Crystal  Space group  Method  Result
Nb7Co6  R-3m  r²SCAN  cell volume V (hexagonal axes) 560.4 Å³; number of formula units Z 3
SbSe5Ta  I4mm  GGA-PBEsol  cell volume 632.8 Å³; number of formula units Z 2
Al9Zn5  R-3m  r²SCAN  unit cell volume (hexagonal axes, 84 atoms) 1295 Å³
Zr5NbZn4  P4/mmm  r²SCAN  cell volume V 188.5 Å³; number of formula units Z 1
CsAg2F6  I422  r²SCAN  conventional cell volume 321.3 Å³; number of formula units Z 2
SnCd4SeTe4  R3m  GGA-PBEsol  volume of the unit cell (hexagonal axes) 802.9 Å³; number of formula units Z 3
CGeSi  I-4m2  GGA-PBEsol  volume of the unit cell 165.6 Å³; number of atoms in the cell 12; volume per atom 13.80 Å³
stannite Cu2GeSe4Zn  I-42m  SCAN  conventional cell volume 346.2 Å³; number of formula units Z 2